Calculated properties

AgBO2 (silver metaborate) (space group #9), nitrogen replacing oxygen, site 4a at 0.08 0.04 0.29, in equilibrium with the phases into which the crystal would decompose
functional: r2SCAN with HSE06 band edges
remark: further charges may be stable
E_f(q = 0, E_F = E_VBM): 4.56 eV
E_f(q = -1, E_F = E_VBM): 5.79 eV

ordered SbTe0.5S2.5 (space group #63)
functional: r2SCAN with spin–orbit coupling
remark: The undoped crystal's own electrons and holes change the coefficient by 10 μV/K or more up to 10¹⁹ per cm³ at 600 K and up to 10²⁰ at 900 K, and the second set's often at heavier doping and lower temperature too. Those values, of which some even have their sign reversed, hang on the gap, and on giving electrons and holes the same relaxation time. r2SCAN usually makes a gap too narrow
undoped thermopower S at room temperature with relaxation time inversely proportional to the DOS: -614 μV/K
undoped thermopower S at 600 K with relaxation time inversely proportional to the DOS: -384 μV/K
undoped thermopower S at 900 K with relaxation time inversely proportional to the DOS: -293 μV/K